Calculated properties

Compound	Symmetry	Theory	Result
MnPd4Au2	P1	r²SCAN	unit cell volume 219.1 Å³; number of formula units Z 2
Pb4S2Se	C2/m	SevenNet-l3i5 (machine-learned potential)	cell volume V 832.1 Å³; number of atoms in the cell 28